At the r2SCAN level, hexagonal ScZn2 (P-62m, hexagonal) shows a lightness (L*) of 82, a color coordinate a* of -3, a b* value of 8 and a CIELAB chroma C* of 9.

At the r2SCAN level, orthorhombic NiPd3Sb2 (Ibam, orthorhombic) shows a lightness (L*) of 77, a color coordinate a* of 3, a b* value of 9 and a CIELAB chroma C* of 10.

According to r2SCAN, Mg3Pd3Al (R-3m) has a lightness (L*) of 89, a color coordinate a* of -3, a b* value of 26 and a CIELAB chroma C* of 26.

At the r2SCAN level, Sc5NiAl4 (P4/mmm) shows a lightness (L*) of 79, a color coordinate a* of 0.00, a b* value of 4 and a CIELAB chroma C* of 4.